{"formula": "VB", "sg": "I4₁/amd", "xc": "r2SCAN", "ΔEf [eV atom⁻¹]": -0.9, "experiment": "VB (Cmcm): formation enthalpy -138.49 kJ/mol (298 K)"}
{"formula": "ordered Ba₀.₅Sr₀.₅Mg₀.₅Zn₀.₅Si", "sg": "Pmm2", "case": "1/1 SL", "xc": "PBEsol", "ΔEf [eV atom⁻¹]": -0.4}
{"formula": "Rh₂Mg₃La₇", "sg": "Cm", "xc": "r2SCAN", "ΔEf [eV atom⁻¹]": -0.4}
{"formula": "ZrSrBaS₄", "sg": "I4mm", "xc": "r2SCAN", "ΔEf [eV atom⁻¹]": -2.2}
{"formula": "rock-salt LaS", "sg": "Fm3̄m", "xc": "BEEF-vdW", "ΔEf [eV atom⁻¹]": -2.2, "experiment": "formation enthalpy -456 kJ/mol (298 K)"}
{"formula": "ordered ZnSn₀.₅Si₀.₅As₂", "sg": "I4̄", "xc": "r2SCAN", "ΔEf [eV atom⁻¹]": -0.3}
{"formula": "AlTa₆Sb", "sg": "Pm3̄", "xc": "r2SCAN", "ΔEf [eV atom⁻¹]": -0.2}
{"formula": "La₅Ge₃", "sg": "P6₃/mcm", "xc": "rVV10", "ΔEf [eV atom⁻¹]": -0.7}